With r²SCAN+rVV10 with HSE06 band edges, we obtain for a Fm$\bar{3}$m NaBr(110)/I4/mmm La$_{2}$O$_{2}$Te(103) junction a valence band step from the substrate to the film of -2.77 eV and a conduction band step from the substrate to the film of -0.0510 eV.
Calculations on Sc$_{2}$Sr$_{2}$O$_{5}$ (C2/m) (at a pressure of 10 GPa) with DFT-LDA yield a calculated electronic band gap of 3.1 eV.